Task: estimate the HSE06 hybrid DFT result for interstitial hydrogen (Hᵢ) in CdInSbTe [R3m].
Answer: transition level above valence band (+1/0) 0.81 eV and transition level below conduction band (+1/0) 0.00 eV

Q: What does HSE06 hybrid DFT give for a silicon-site vacancy (V_Si) in CNAS (Ca₃Al₃NbSi₂O₁₄)?
A: The transition level above valence band (0/-1) is 2.85 eV, the transition level below conduction band (0/-1) is 2.75 eV, the transition level above valence band (-1/-2) is 2.96 eV, the transition level below conduction band (-1/-2) is 2.63 eV, the transition level above valence band (-2/-3) is 4.03 eV and the transition level below conduction band (-2/-3) is 1.56 eV.

Q: What does DD-RSH-CAM give for a nitrogen-site vacancy (V_N) in Zn₄P₆N₁₂S [I-43m] (remark: further charges may be stable)?
A: The transition level above valence band (-2/-3) is 6.64 eV and the transition level below conduction band (-2/-3) is 0.20 eV.

Task: estimate the r2SCAN with HSE06 band edges result for nickel replacing hafnium (Ni_Hf) in Sr₇Hf(BO₃)₆ [R-3] (remark: further charges may be stable).
Answer: transition level above valence band (-3/-4) 6.07 eV